First-principles data

Au<sub>13</sub>Al<sub>2</sub> (space group P-1) by r2SCAN -> Au 5d partial density of states at the Fermi level per eV per Au atom 0.089, Al 3p partial density of states at the Fermi level per eV per Al atom 0.36